Simulation summary

Within r2SCAN with the gap of HSE06, with independent particles, CaTi(BO3)2 (R-3) is found to have a film extinction coefficient at 532 nm of 0.00 and a thin-film refractive index (n) at λ = 532 nm of 1.93.